First-principles data

Q: What does DFT-PBEsol give for tetragonal ZnBa2O2ClBr (space group I4mm)?
A: The εs is 13.0.

Task: estimate the DFT-r2SCAN result for cubic TaLaBa2O6 (space group Fm-3m).
Answer: average Bader volume of Ba 24.6 Å3, average Bader volume of La 17.3 Å3, average Bader volume of Ta 8.8 Å3 and average Bader volume of O 14.8 Å3